{"formula": "SrMn2BiO6", "sg": "I4mm", "xc": "MACE-MPA-0 (machine-learned potential)", "cell volume (Z = 2) [Å³]": 247.1, "volume per atom [Å³]": 12.36}
{"formula": "potassium tetraperoxoniobate", "sg": "I-42m", "xc": "r²SCAN+rVV10", "cell volume [Å³]": 349.9, "number of atoms in the cell": 24}
{"formula": "MgZrGa₂", "sg": "P4/mmm", "xc": "r2SCAN", "cell volume (Z = 2) [Å³]": 145.2}
{"formula": "HfWS₃Se", "sg": "P3m1", "xc": "LDA", "cell volume (6 atoms) [Å³]": 113.6, "volume per atom [Å³]": 18.93}
{"formula": "aluminium niobate", "sg": "I4₁md", "xc": "PBEsol", "cell volume (Z = 4) [Å³]": 247.1, "volume per atom [Å³]": 10.30}
{"formula": "K2NiF4-type Sr₂CrO₄", "xc": "LDA", "cell volume [Å³]": 171.6, "number of atoms in the cell": 14, "volume per atom [Å³]": 12.25}
{"formula": "Li2HfMoO6", "sg": "Pc", "xc": "r2SCAN", "cell volume (20 atoms) [Å³]": 220.6, "volume per atom [Å³]": 11.03}
{"formula": "MgCdO2", "sg": "Pm", "xc": "r2SCAN", "cell volume (12 atoms) [Å³]": 168.3}
{"formula": "GaYN₂", "sg": "R3m", "xc": "PET-OMat-S (machine-learned potential)", "cell volume (hexagonal axes) [Å³]": 182.3, "number of formula units Z": 3}
{"formula": "marcasite chromium diantimonide", "xc": "rVV10", "cell volume [Å³]": 142.6, "number of atoms in the cell": 6}
{"formula": "Bi₂TeSe₂", "sg": "R-3m", "xc": "HSE06+D3", "cell volume (hexagonal axes, Z = 6) [Å³]": 864.9}
{"formula": "Si5Ge7", "sg": "Cm", "xc": "GFN1-xTB (tight binding)", "cell volume (24 atoms) [Å³]": 557.9, "volume per atom [Å³]": 23.24}
{"formula": "Y₂Au₃Si", "sg": "R-3m", "xc": "LDA", "cell volume (hexagonal axes) [Å³]": 341.3, "number of atoms in the cell": 18}
{"formula": "Cu2Sn2AsBiSb2", "sg": "C2", "xc": "PBEsol", "cell volume [Å³]": 437.3, "number of atoms in the cell": 16}
{"formula": "GaAl₅N₅P", "sg": "P3m1", "xc": "LDA", "cell volume [Å³]": 138.8, "number of atoms in the cell": 12, "volume per atom [Å³]": 11.56}
{"formula": "Sr₃Al₂Sn₄", "sg": "C2/m", "xc": "PET-OMat-S (machine-learned potential)", "cell volume (18 atoms) [Å³]": 542.0, "volume per atom [Å³]": 30.11}
{"formula": "WTeO5", "sg": "P4", "xc": "r2SCAN", "cell volume (Z = 1) [Å³]": 102.8}
{"formula": "WTe₃O₁₂", "sg": "R-3", "xc": "r²SCAN+rVV10", "cell volume (hexagonal axes) [Å³]": 580.8, "number of atoms in the cell": 48, "volume per atom [Å³]": 12.10}
{"formula": "Br2O", "sg": "I41/amd", "xc": "r²SCAN+D4", "cell volume (Z = 8) [Å³]": 575.0, "volume per atom [Å³]": 23.96}
{"formula": "yttrium monoxide", "sg": "P6₃/mmc", "xc": "optB86b-vdW", "cell volume (Z = 2) [Å³]": 55.73, "volume per atom [Å³]": 13.93}
{"formula": "La₆Al₁₁TaO₂₈", "sg": "C2", "xc": "r2SCAN", "cell volume [Å³]": 1145, "number of atoms in the cell": 92}
{"formula": "RbAuSe", "sg": "Pmma", "xc": "r²SCAN+rVV10", "cell volume (Z = 2) [Å³]": 186.4, "volume per atom [Å³]": 31.06}
{"formula": "Ca₂SnPBr₃", "sg": "P4/mmm", "xc": "PBEsol", "cell volume (7 atoms) [Å³]": 199.4}
{"formula": "NiPdO3", "sg": "P21/c", "xc": "r²SCAN+U", "cell volume (20 atoms) [Å³]": 198.4, "volume per atom [Å³]": 9.920}
{"formula": "Sn5ZnO6", "sg": "Pmm2", "xc": "PBE+D3(BJ)", "cell volume [Å³]": 209.4, "number of atoms in the cell": 12}
{"formula": "potassium hexafluoroarsenate", "sg": "R-3", "xc": "r2SCAN", "cell volume (hexagonal axes, 24 atoms) [Å³]": 331.2}
{"formula": "WCo₃", "sg": "R-3m", "xc": "PBEsol", "cell volume (hexagonal axes) [Å³]": 401.0, "number of formula units Z": 9, "volume per atom [Å³]": 11.14}
{"formula": "germanium diiodide", "sg": "P3m1", "xc": "rVV10", "cell volume (9 atoms) [Å³]": 328.7}
{"formula": "Ag₂CdSnTe₄", "sg": "Pc", "xc": "r2SCAN", "cell volume (16 atoms) [Å³]": 544.0}
{"formula": "CrGe2F6", "sg": "C2/c", "xc": "r²SCAN+U+rVV10", "cell volume [Å³]": 591.1, "number of formula units Z": 4}
{"formula": "Zr₂Sb", "sg": "P4/nmm", "xc": "PET-OMAD-S (machine-learned potential)", "cell volume [Å³]": 131.7, "number of atoms in the cell": 6}
{"formula": "Cd₃HgTe₄", "sg": "P-43m", "xc": "PBEsol", "cell volume [Å³]": 273.9, "number of formula units Z": 1}